First-principles data

Calculations on monoclinic HSbTe2 (space group C2/m) with r2SCAN+D3(BJ) yield an average distance from the Te site to its first coordination shell of 2.224 Å.